Computed values

La2CS [R-3m, No. 166] was studied in r²SCAN, where its ρλ product along the least favorable axis equals 417 ×10⁻¹⁶ Ω m².
Within r²SCAN, Ba3PtAu2 [Cmmm, No. 65] is found to have a ρλ product along the least favorable axis of 19.9 ×10⁻¹⁶ Ω m².